First-principles data

## Bi3SbTe6 [R-3m, rhombohedral]
strained cells' levels (r2SCAN, without spin-orbit coupling) results
conduction-band deformation potential: 4.1 eV

## Ga2Te2Se [Cc, monoclinic], temperature: 600, bands: hse06, carriers: electrons, doping: 19
strained cells' levels (r2SCAN, without spin-orbit coupling) results
conduction-band deformation potential: 2.1 eV

## AuAsSe [Pca2_1, orthorhombic]
strained cells' levels (r2SCAN, without spin-orbit coupling) results
conduction-band deformation potential: 2.5 eV